According to r2SCAN+rVV10, Cd2SnBr6 (C2/m) has an average net Bader charge per Cd atom of 1.08 e, an average net Bader charge per Sn atom of 1.17 e and an average net Bader charge per Br atom of -0.56 e. At the HSE06 hybrid DFT level, Al incorporated on the Be sublattice (Al_{Be}) in Be2Sn2As3P (C2) shows a charge-state transition level (+/0) referenced to the VBM of 1.34 eV and a charge-state transition level (+/0) under the CBM of 0.03 eV. According to r2SCAN+U, CrAmO3 (Pnma) has a magnetization of 1.22 T. According to HSE06 with spin–orbit coupling, Cd3ZnSe4 (P-43m) has a Seebeck coefficient at zero doping and 900 K with 1/τ(E) ∝ DOS(E) of -862 uV/K. At the HSE06+D3 level, a sheet of SbSe2 (C2/m) (2 layers thick) shows an energy of cleavage of 0.30 J/m². At the HSE06 hybrid DFT level, LaGaTeO6 (P-31c) shows an ion-clamped dielectric constant of 3.49, a refr. index of 1.87, a refractive index anisotropy (Δn) of 0.047, an electronic zero-frequency reflectivity R(0) of 0.092 and a high-frequency polarizability α∞ of 13.1 Å³ per formula unit. According to r2SCAN meta-GGA, ordered Zr0.5Ti0.5N (R-3m) has a phonon free energy at 50 K of 66 meV per atom, a phonon free energy at 100 K of 65 meV per atom, a phonon free energy at 200 K of 58 meV per atom, a phonon free energy at 298 K of 43 meV per atom, a phonon free energy at 600 K of -38 meV per atom and a phonon free energy at 1000 K of -201 meV per atom. According to r2SCAN+rVV10, Fd-3m NdMg2(111) on Fm-3m DyH2(111) has an ideal work of separation of 1.60 J/m², a shortest interatomic distance across the interface of 2.16 Å and a Φ(NdMg2) − Φ(DyH2) of 0.381 eV. At the BEEF-vdW level, DyCu2Pb2 (I4/mmm) shows a calculated energy band gap of 0.00 eV. At the r2SCAN meta-GGA level, La4AgGeO (Cmcm) shows a real part of the dielectric function at 633 nm of -2.6 and an imaginary permittivity ε″ at 633 nm of 13. At the r2SCAN meta-GGA level, Ta2Te (tantalum telluride) (P4/nmm) shows an elongation of the equilibrium crystal habit of 1, an ECS flatness of 12.03, a fraction of the Wulff shape covered by the predominant {hkl} family of 85 % and a Wulff shape sphericity Ψ of 0.40. At the r2SCAN meta-GGA level, the Sc-Zn-Ga compound Sc5Zn4Ga (P4/mmm) shows a CIE L* of 77, a CIELAB a* of 1, a color parameter b* of 3 and a CIELAB chroma of 4.